{"compound": "cubic TlPb7", "space_group": "Fm-3m, no. 225", "method": "r2SCAN", "cell volume V [Å³]": 990.1, "number of atoms in the cell": 32}
{"compound": "In2PBi", "space_group": "I-42d", "method": "r2SCAN", "cell volume V (Z = 4) [Å³]": 502.6}
{"compound": "In2Ga2As3N", "space_group": "Pm", "method": "PET-MAD-S 1.6 (machine-learned potential)", "volume of the unit cell [Å³]": 176.2, "number of atoms in the cell": 8}
{"compound": "orthorhombic AgAsSnS4", "space_group": "Imma, no. 74", "method": "LDA", "cell volume [Å³]": 589.8, "number of atoms in the cell": 28, "volume per atom [Å³]": 21.07}
{"compound": "anticotunnite Li2O", "method": "LDA", "cell volume V (Z = 4) [Å³]": 86.22}
{"compound": "orthorhombic Li2Ga2Te3Se", "space_group": "Fmm2, no. 42", "method": "PBEsol", "unit cell volume [Å³]": 877.4, "number of formula units Z": 4}
{"compound": "trigonal PbOsPAs", "space_group": "P3m1, no. 156", "method": "PBEsol", "unit cell volume (4 atoms) [Å³]": 94.55, "volume per atom [Å³]": 23.64}
{"compound": "Ti3CuN2", "space_group": "P63/mmc", "method": "HSE06", "volume of the conventional unit cell (12 atoms) [Å³]": 136.8}
{"compound": "trigonal ZnThN2", "space_group": "P3m1, no. 156", "method": "HSE06", "conventional cell volume (Z = 1) [Å³]": 62.12}
{"compound": "cubic Mn2WO4", "space_group": "Fd-3m, no. 227", "method": "r2SCAN+U", "cell volume [Å³]": 686.0, "number of formula units Z": 8}
{"compound": "monoclinic Cs3RbPb2Ge2", "space_group": "C2, no. 5", "method": "r2SCAN+rVV10", "unit cell volume (32 atoms) [Å³]": 1374, "volume per atom [Å³]": 42.95}
{"compound": "rhombohedral InGaN2", "space_group": "R3m, no. 160", "method": "PET-OMAD-S (machine-learned potential)", "conventional cell volume (hexagonal axes, 12 atoms) [Å³]": 161.2}
{"compound": "rock-salt YN", "space_group": "Fm-3m", "method": "SevenNet-l3i5 (machine-learned potential)", "unit cell volume [Å³]": 119.2, "number of formula units Z": 4}
{"compound": "SrCaPt", "space_group": "F-43m", "method": "PBEsol", "cell volume V [Å³]": 354.7, "number of atoms in the cell": 12}
{"compound": "monoclinic GeSi7C2", "space_group": "Cm, no. 8", "method": "r2SCAN", "volume of the unit cell [Å³]": 328.0, "number of atoms in the cell": 20}
{"compound": "orthorhombic Cr3C2", "space_group": "Pnma, no. 62", "method": "PBEsol", "unit cell volume (Z = 4) [Å³]": 170.0}